DFT results

crystal	method	remark	system pressure [GPa]
amorphous Si0.41N0.3B0.29 (2.800 g/cm3)	r2SCAN+rVV10	a learned potential made the glass	4.9
amorphous B–C–H (25 at.% B, 43 at.% C and 32 at.% H, 2.374 g/cm3)	r2SCAN+rVV10	a learned potential made the glass; the glass is under strong stress	21.1